- NiFe3P2 (space group Pmc2_1, No. 26): r²SCAN+DMFT at 600 K with a fixed double counting magnetic-ion character at the poorer band edge in DMFT, set to 0 if gapless or if a wide band determines the gap 0.00 %, DMFT average long-lived local moment per Fe atom 0.58 Bohr magnetons
- AlInAu3 (space group P2_1/m, No. 11), (010)-oriented surface, 6.4 Å slab: PET-MAD-S 1.6 (machine-learned potential) surface energy σ 0.85 J/m²
- Mo2WTa, thin (010)-oriented layer, ca. 9 Å thick, in the ordered crystal's own setting, outermost Mo sites occupied by Ti: DFT-HSE06 work function Φ 4.83 eV
- CoLa3 (space group Pnma, No. 62), neutral La vacancy (VLa), 8d site (0.15, 0.07, 0.67), La-rich conditions: DFT-r2SCAN ΔEf 1.66 eV